Crystal & Space group & Case & Method & Remark & Energy to exchange two nearby atoms [eV] \\
\hline
Ge$_3$Si$_2$O(PO$_4$)$_6$ & #163 & Ge and Si on each other's sites, charge: 0 & r²SCAN & - & 0.78 \\
CdZn$_2$S$_3$ & #9 & Cd and Zn on each other's sites, charge: 0 & r²SCAN & - & 0.05 \\
Cu2BeSiS4 & I-42m & Be and Cu on each other's sites, charge: 0 & r²SCAN & - & 0.13 \\
calcite-type VBO$_3$ & #167 & B and V on each other's sites, charge: 0 & r2SCAN+U & ends as another defect, in which an exchanged atom lies far from the site that it was given & 3.24 \\